Computed values

hexagonal Hf6PtSn2 intermetallic [P-62m] was studied in DFT-r2SCAN, where its unit cell volume equals 191.4 Å³, its number of formula units Z equals 1 and its volume per atom equals 21.27 Å³.
trigonal Hf2SnS5 (hafnium tin sulfide) [P3m1] was studied in DFT-PBE, where its unit cell volume (8 atoms) equals 222.2 Å³.
zinc-blende WC was studied in DFT (LDA), where its unit cell volume equals 100.3 Å³ and its number of atoms in the cell equals 8.
Within DFT-HSE06, tetragonal CdZn4Se5 (cadmium zinc selenide) [I-4m2] is found to have a unit cell volume of 484.2 Å³ and a number of formula units Z of 2.
half-Heusler HfRhAs [F-43m] was studied in MS2, where its unit cell volume (12 atoms) equals 218.2 Å³.
Within AM05, zinc-blende SnGe is found to have a unit cell volume of 231.5 Å³ and a number of atoms in the cell of 8.
Within PET-MAD-S 1.6 (machine-learned potential), monoclinic Y4N3F3 [C2] is found to have a conventional cell volume of 317.4 Å³, a number of formula units Z of 2 and a volume per atom of 15.87 Å³.
hexagonal Cs2Te (cesium telluride) [P63/mmc] was studied in MACE-MPA-0 (machine-learned potential), where its cell volume (6 atoms) equals 310.7 Å³.